DFT results

crystal  symmetry  method  isotropic shear modulus μ (Hill approximation) [GPa]  VRH Young's modulus [GPa]  single-crystal elastic constant C11 [GPa]  single-crystal elastic constant C12 [GPa]  single-crystal elastic constant C13 [GPa]
SrCa₂NAs  P4/mmm  DFT (PBEsol)  50.08  117.7  140.8  28.28  17.08